DFT results

La8AuSn2 (space group C2/m)
functional: DFT (r2SCAN)
Bader partial charge averaged over La sites: 0.75 e
Bader partial charge averaged over Au sites: -2.18 e
Bader partial charge averaged over Sn sites: -1.92 e

tetragonal Li5SbTe (space group P4/mmm, No. 123), (101) surface
functional: HSE06, as a correction to r2SCAN+rVV10
surface ionization energy (HSE06): 3.37 eV
HSE06 electron affinity of the most stable surface: 2.08 eV

Ca4Ag5Sn3 (space group Cm), 119Sn Mössbauer spectrum
functional: DFT (r2SCAN)
mean IS (vs. CaSnO3 or SnO2): 1.87 mm/s

ThCr2Si2-type LaCo2Si2 (space group I4/mmm)
functional: DFT (r2SCAN)
average on-site IFC (La): 120 N/m
average on-site IFC (Co): 170 N/m
average on-site IFC (Si): 168 N/m